First-principles data

[r2SCAN meta-GGA] tetragonal CaSc4Al5 in P4/mmm, tetragonal: energy above the ground-state hull = 36 meV atom⁻¹, E_coh = 4.03 eV per atom, density of states at the Fermi level = 0.43 per eV per atom, unrenormalised electronic heat capacity coefficient = 10.1 mJ/(mol K²), calculated density = 2.91 g cm⁻³
[r2SCAN+rVV10] rhombohedral ordered LaSb0.5P0.5 in R-3m, rhombohedral: energy above the ground-state hull = 30 meV atom⁻¹, E_coh = 5.34 eV per atom, density of states at the Fermi level = 0.08 per eV per atom, unrenormalised electronic heat capacity coefficient = 0.38 mJ/(mol K²), calculated density = 5.76 g cm⁻³, formation energy E_f calculated with spin–orbit coupling (SOC) = -1.644 eV per atom
[r2SCAN meta-GGA] orthorhombic Lu4Zn5Ge6 in Cmc21, orthorhombic: energy above the ground-state hull = 0.0 meV atom⁻¹, E_coh = 3.75 eV per atom, density of states at the Fermi level = 0.07 per eV per atom, unrenormalised electronic heat capacity coefficient = 2.6 mJ/(mol K²), calculated density = 8.54 g cm⁻³
[r2SCAN meta-GGA] orthorhombic Ti3Nb2Al3 in Immm, orthorhombic: energy above the ground-state hull = 64 meV atom⁻¹, E_coh = 5.04 eV per atom, density of states at the Fermi level = 0.64 per eV per atom, unrenormalised electronic heat capacity coefficient = 12.00 mJ/(mol K²), calculated density = 5.09 g cm⁻³
[r2SCAN meta-GGA] orthorhombic Sc5Sb2As2 in Cmce, orthorhombic: energy above the ground-state hull = 60 meV atom⁻¹, E_coh = 4.65 eV per atom, density of states at the Fermi level = 0.58 per eV per atom, unrenormalised electronic heat capacity coefficient = 12.24 mJ/(mol K²), calculated density = 5.20 g cm⁻³, formation energy E_f calculated with spin–orbit coupling (SOC) = -1.205 eV per atom
[r2SCAN+rVV10] orthorhombic Ba2Pd5Sb4 in Fmmm, orthorhombic: energy above the ground-state hull = 96 meV atom⁻¹, E_coh = 4.17 eV per atom, density of states at the Fermi level = 0.35 per eV per atom, unrenormalised electronic heat capacity coefficient = 9.1 mJ/(mol K²), calculated density = 8.00 g cm⁻³, formation energy E_f calculated with spin–orbit coupling (SOC) = -0.719 eV per atom
[r2SCAN meta-GGA] tetragonal La2Pt6GeB in I4mm, tetragonal: energy above the ground-state hull = 37 meV atom⁻¹, E_coh = 6.16 eV per atom, density of states at the Fermi level = 0.42 per eV per atom, unrenormalised electronic heat capacity coefficient = 9.8 mJ/(mol K²), calculated density = 13.94 g cm⁻³, formation energy E_f calculated with spin–orbit coupling (SOC) = -0.922 eV per atom
[r2SCAN meta-GGA] cubic PdTi4S8 in F-43m, cubic: energy above the ground-state hull = 39 meV atom⁻¹, E_coh = 4.95 eV per atom, density of states at the Fermi level = 0.16 per eV per atom, unrenormalised electronic heat capacity coefficient = 4.8 mJ/(mol K²), calculated density = 3.66 g cm⁻³
[r2SCAN meta-GGA] MgNiRh4In2 in P4/mmm: energy above the ground-state hull = 52 meV atom⁻¹, E_coh = 4.52 eV per atom, density of states at the Fermi level = 0.30 per eV per atom, unrenormalised electronic heat capacity coefficient = 5.60 mJ/(mol K²), calculated density = 9.99 g cm⁻³
[r2SCAN meta-GGA] tetragonal CaSc2In3 in P4/mmm, tetragonal: energy above the ground-state hull = 42 meV atom⁻¹, E_coh = 3.41 eV per atom, density of states at the Fermi level = 0.67 per eV per atom, unrenormalised electronic heat capacity coefficient = 9.54 mJ/(mol K²), calculated density = 5.44 g cm⁻³
[r2SCAN meta-GGA] hexagonal TaNi6Ga in P-6m2, hexagonal: energy above the ground-state hull = 79 meV atom⁻¹, E_coh = 5.10 eV per atom, density of states at the Fermi level = 0.42 per eV per atom, unrenormalised electronic heat capacity coefficient = 8.00 mJ/(mol K²), calculated density = 10.85 g cm⁻³, formation energy E_f calculated with spin–orbit coupling (SOC) = -0.266 eV per atom
[r2SCAN meta-GGA] Ba3Ag2In3 in C2/m: energy above the ground-state hull = 78 meV atom⁻¹, E_coh = 2.80 eV per atom, density of states at the Fermi level = 0.65 per eV per atom, unrenormalised electronic heat capacity coefficient = 12.24 mJ/(mol K²), calculated density = 5.96 g cm⁻³
[r2SCAN meta-GGA] monoclinic Ca3Pa2ZrN6 in C2/m, monoclinic: energy above the ground-state hull = 40 meV atom⁻¹, E_coh = 6.14 eV per atom, density of states at the Fermi level = 0.49 per eV per atom, unrenormalised electronic heat capacity coefficient = 13.9 mJ/(mol K²), calculated density = 7.16 g cm⁻³, formation energy E_f calculated with spin–orbit coupling (SOC) = -1.707 eV per atom
[r2SCAN meta-GGA] triclinic Li6TcO6 in P-1, triclinic: energy above the ground-state hull = 60 meV atom⁻¹, E_coh = 4.46 eV per atom, density of states at the Fermi level = 0.10 per eV per atom, unrenormalised electronic heat capacity coefficient = 3.0 mJ/(mol K²), calculated density = 3.15 g cm⁻³
[r2SCAN meta-GGA] HfMnIr2 in P4/mmm: energy above the ground-state hull = 0.0 meV atom⁻¹, E_coh = 6.80 eV per atom, density of states at the Fermi level = 0.29 per eV per atom, unrenormalised electronic heat capacity coefficient = 2.72 mJ/(mol K²), calculated density = 16.46 g cm⁻³, formation energy E_f calculated with spin–orbit coupling (SOC) = -0.831 eV per atom
[r2SCAN meta-GGA] trigonal Nb4Ge2CN in P-3m1, trigonal: energy above the ground-state hull = 86 meV atom⁻¹, E_coh = 6.41 eV per atom, density of states at the Fermi level = 0.36 per eV per atom, unrenormalised electronic heat capacity coefficient = 6.72 mJ/(mol K²), calculated density = 7.91 g cm⁻³
[r2SCAN meta-GGA] rhombohedral MgTi3Ni4 in R-3m, rhombohedral: energy above the ground-state hull = 45 meV atom⁻¹, E_coh = 4.62 eV per atom, density of states at the Fermi level = 0.75 per eV per atom, unrenormalised electronic heat capacity coefficient = 14.08 mJ/(mol K²), calculated density = 6.20 g cm⁻³
[r2SCAN meta-GGA] Sr2Zn3Al in Cm: energy above the ground-state hull = 8 meV atom⁻¹, E_coh = 2.19 eV per atom, density of states at the Fermi level = 0.46 per eV per atom, unrenormalised electronic heat capacity coefficient = 6.48 mJ/(mol K²), calculated density = 4.58 g cm⁻³
[r2SCAN meta-GGA] trigonal LaScPd2Sn2 in P-3m1, trigonal: energy above the ground-state hull = 0.0 meV atom⁻¹, E_coh = 4.74 eV per atom, density of states at the Fermi level = 0.35 per eV per atom, unrenormalised electronic heat capacity coefficient = 4.98 mJ/(mol K²), calculated density = 7.75 g cm⁻³, formation energy E_f calculated with spin–orbit coupling (SOC) = -0.959 eV per atom
[r2SCAN meta-GGA] monoclinic Mo2Pd3Pt2 in C2/m, monoclinic: energy above the ground-state hull = 66 meV atom⁻¹, E_coh = 5.15 eV per atom, density of states at the Fermi level = 0.69 per eV per atom, unrenormalised electronic heat capacity coefficient = 11.41 mJ/(mol K²), calculated density = 14.22 g cm⁻³, formation energy E_f calculated with spin–orbit coupling (SOC) = -0.160 eV per atom
[r2SCAN meta-GGA] tetragonal Sr5Zn4In in P4/mmm, tetragonal: energy above the ground-state hull = 51 meV atom⁻¹, E_coh = 1.96 eV per atom, density of states at the Fermi level = 0.67 per eV per atom, unrenormalised electronic heat capacity coefficient = 15.8 mJ/(mol K²), calculated density = 4.49 g cm⁻³
[r2SCAN meta-GGA] tetragonal CrPd9Al2 in P4/mmm, tetragonal: energy above the ground-state hull = 31 meV atom⁻¹, E_coh = 4.42 eV per atom, density of states at the Fermi level = 0.75 per eV per atom, unrenormalised electronic heat capacity coefficient = 21.2 mJ/(mol K²), calculated density = 10.09 g cm⁻³
[r2SCAN meta-GGA] rhombohedral CoPd in R-3m, rhombohedral: energy above the ground-state hull = 128 meV atom⁻¹, E_coh = 4.30 eV per atom, density of states at the Fermi level = 1.07 per eV per atom, unrenormalised electronic heat capacity coefficient = 5.04 mJ/(mol K²), calculated density = 10.48 g cm⁻³
[r2SCAN meta-GGA] tetragonal EuIn in P4/mmm, tetragonal: energy above the ground-state hull = 15 meV atom⁻¹, E_coh = 2.88 eV per atom, density of states at the Fermi level = 0.90 per eV per atom, unrenormalised electronic heat capacity coefficient = 4.26 mJ/(mol K²), calculated density = 7.25 g cm⁻³
[r2SCAN meta-GGA] orthorhombic Sc5CP2 in Pbam, orthorhombic: energy above the ground-state hull = 24 meV atom⁻¹, E_coh = 5.40 eV per atom, density of states at the Fermi level = 0.58 per eV per atom, unrenormalised electronic heat capacity coefficient = 10.88 mJ/(mol K²), calculated density = 3.63 g cm⁻³
[r2SCAN meta-GGA] orthorhombic Pt2GaCrO8 in Cmmm, orthorhombic: energy above the ground-state hull = 25 meV atom⁻¹, E_coh = 4.65 eV per atom, density of states at the Fermi level = 0.30 per eV per atom, unrenormalised electronic heat capacity coefficient = 8.4 mJ/(mol K²), calculated density = 8.63 g cm⁻³, formation energy E_f calculated with spin–orbit coupling (SOC) = -1.298 eV per atom
[r2SCAN meta-GGA] monoclinic Cu11Zn in P2/m, monoclinic: energy above the ground-state hull = 2 meV atom⁻¹, E_coh = 3.72 eV per atom, density of states at the Fermi level = 0.28 per eV per atom, unrenormalised electronic heat capacity coefficient = 8.0 mJ/(mol K²), calculated density = 9.12 g cm⁻³
[r2SCAN meta-GGA] monoclinic Ba12InGa5 in C2/m, monoclinic: energy above the ground-state hull = 39 meV atom⁻¹, E_coh = 2.60 eV per atom, density of states at the Fermi level = 0.74 per eV per atom, unrenormalised electronic heat capacity coefficient = 31.3 mJ/(mol K²), calculated density = 4.41 g cm⁻³
[r2SCAN meta-GGA] Li3Pa2ZrSe6 in C2/m: energy above the ground-state hull = 38 meV atom⁻¹, E_coh = 4.71 eV per atom, density of states at the Fermi level = 0.39 per eV per atom, unrenormalised electronic heat capacity coefficient = 10.9 mJ/(mol K²), calculated density = 6.46 g cm⁻³, formation energy E_f calculated with spin–orbit coupling (SOC) = -1.510 eV per atom
[r2SCAN meta-GGA] tetragonal Co4In in I4/m, tetragonal: energy above the ground-state hull = 179 meV atom⁻¹, E_coh = 4.09 eV per atom, density of states at the Fermi level = 0.71 per eV per atom, unrenormalised electronic heat capacity coefficient = 8.30 mJ/(mol K²), calculated density = 9.15 g cm⁻³
[r2SCAN meta-GGA] tetragonal CaPtP in I41md, tetragonal: energy above the ground-state hull = 22 meV atom⁻¹, E_coh = 4.98 eV per atom, density of states at the Fermi level = 0.35 per eV per atom, unrenormalised electronic heat capacity coefficient = 2.46 mJ/(mol K²), calculated density = 7.49 g cm⁻³, formation energy E_f calculated with spin–orbit coupling (SOC) = -1.253 eV per atom
[r2SCAN meta-GGA] orthorhombic YScAu in Pnma, orthorhombic: energy above the ground-state hull = 0.0 meV atom⁻¹, E_coh = 4.59 eV per atom, density of states at the Fermi level = 0.61 per eV per atom, unrenormalised electronic heat capacity coefficient = 4.32 mJ/(mol K²), calculated density = 7.70 g cm⁻³, formation energy E_f calculated with spin–orbit coupling (SOC) = -0.778 eV per atom